First-principles data

1. Ta2ReS6 in Cm: vdW-DF3-opt2 cell volume (18 atoms) 330.4 Å³, volume per atom 18.36 Å³
2. Na2ThSnS4 in P2/m: r²SCAN cell volume 197.0 Å³, number of formula units Z 1, volume per atom 24.62 Å³
3. TaNiAl2 in P4/mmm: HISS cell volume 55.93 Å³, number of formula units Z 1
4. Co2Al2Si in C2/m: N12 cell volume (10 atoms) 125.7 Å³, volume per atom 12.57 Å³
5. RuCo2Ga3 in P4/mmm: HSE06 cell volume (Z = 1) 73.12 Å³
6. Ge2CoZnS4 in P4/mmm: PET-OMat-S (machine-learned potential) cell volume (8 atoms) 183.9 Å³, volume per atom 22.99 Å³
7. CoFe2 in Cmmm: MEAM (force field) cell volume (12 atoms) 139.9 Å³, volume per atom 11.66 Å³
8. Hf4CN3 in C2/m: r²SCAN cell volume (16 atoms) 187.6 Å³, volume per atom 11.73 Å³